Computed values

Formula & Symmetry & Theory & Result \\
\hline
Nb$_{10}$Ga$_6$C & P$\bar{3}$1m, trigonal & DFT (r2SCAN) & isochoric heat capacity (50 K) 85 J/(mol K); isochoric heat capacity (100 K) 233 J/(mol K); isochoric heat capacity (200 K) 350 J/(mol K); isochoric heat capacity (298 K) 386 J/(mol K); isochoric heat capacity (600 K) 413 J/(mol K); isochoric heat capacity (1000 K) 420 J/(mol K) \\
Ta$_3$Ir$_3$Bi$_2$ & Cm, monoclinic & PET-MAD, harmonic, on a structure that the potential relaxed and DFT didn't & ratio of the lowest phonon gap's upper edge to its lower (1 if there is no gap) by a learned potential 1; zero-point energy by a learned potential 19.6 meV per atom; vibrational entropy at 298 K by a learned potential 360.8 J/(mol K) \\
Au2CuIn & Pmmn & DFT (r2SCAN) & energy above hull 50 meV/atom; cohesive energy 3.40 eV/atom; states at Fermi level 0.33 per eV per atom; unenhanced Sommerfeld coefficient 3.08 mJ/(mol K²); density 14.01 g/cm³; formation energy with spin-orbit coupling -0.124 eV/atom \\
Ba$_2$Mg$_2$GeSi & P4mm, tetragonal & DFT (r2SCAN) & energy above hull 0.0 meV/atom; cohesive energy 3.23 eV/atom; states at Fermi level 0.08 per eV per atom; unenhanced Sommerfeld coefficient 1.14 mJ/(mol K²); density 4.11 g/cm³ \\